Calculated properties

Ba2CeMoO6 in I4/m by HSE06 -> sizes of the largest moments within atomic spheres (Mo) 1.03 μB